When stannite CuZn2InS4 (space group I-42m) is calculated with DD-RSH-CAM, the theoretical DD-RSH-CAM band gap is 2.74 eV.